Simulation summary

## rock-salt BaS [Fm-3m, no. 225], H_i center
r²SCAN+rVV10 with HSE06 band edges results
transition level above valence band (+1/-1): 2.08 eV
transition level below conduction band (+1/-1): 1.04 eV